hexagonal Ti2NbRuN4 (space group P-6m2) was studied in hybrid DFT (HSE06), where its unit cell volume equals 79.40 Å³ and its number of formula units Z equals 1.

L12 HfPt3 was studied in DFT (LDA), where its unit cell volume (4 atoms) equals 62.03 Å³.

Within MACE-MPA-0 (machine-learned potential), Ba2TiPbO6 (space group Amm2) is found to have a unit cell volume of 305.7 Å³ and a number of atoms in the cell of 20.

Within DFT-PBE, rhombohedral yttrium monoaluminate (space group R-3c) is found to have a cell volume (hexagonal axes, Z = 6) of 312.0 Å³.

SnBi (space group I-4m2) was studied in DFT (r2SCAN), where its unit-cell volume equals 123.7 Å³ and its number of formula units Z equals 2.

tetragonal SrIr2As2 (space group I4/mmm) was studied in BLYP, where its unit-cell volume (Z = 2) equals 218.8 Å³.

orthorhombic FrGaP (space group Immm) was studied in DFT-PBEsol, where its unit cell volume (Z = 4) equals 392.9 Å³.

rhombohedral Ba2AuCuAl6 (space group R-3m) was studied in PET-OMat-S (machine-learned potential), where its unit cell volume (hexagonal axes) equals 711.6 Å³ and its number of formula units Z equals 3.